First-principles data

* SiO2 (001) [I-42d] on Cu (100): r²SCAN+rVV10 (remark: an idealized interface; this method failed its lab check) relaxed-ion interfacial 1/C -3.8 m²/F, static EOT adder with relaxed ions -1.3 Å